First-principles data

Within DFT-r2SCAN, Fe-57 Mossbauer data on KLaFe(CN)$_6$ in P$\bar{3}$1c, trigonal is found to have a Fe isomer shift relative to α-Fe of -0.23 mm/s, a ΔE$_Q$(Fe) of -0.05 mm/s, an EFG tensor eigenvalue V$_{zz}$ for Fe of -0.32 ×10²¹ V/m² and a η$_Q$(Fe) of 0.00. Within DFT-r2SCAN, Fe-57 Mossbauer data on FeAt$_3$O$_9$ in P6$_3$, hexagonal is found to have a Fe isomer shift relative to α-Fe of 0.47 mm/s, a ΔE$_Q$(Fe) of 0.00 mm/s, an EFG tensor eigenvalue V$_{zz}$ for Fe of 0.006 ×10²¹ V/m², a η$_Q$(Fe) of 0.00 and a spin magnetization integrated over the Fe atomic sphere of 3.89 μB.